Simulation summary

crystal, symmetry, theory, magnetic moment [μB per formula unit]
Ba4Cu3O6Se, Im-3m, r²SCAN+U, 0.00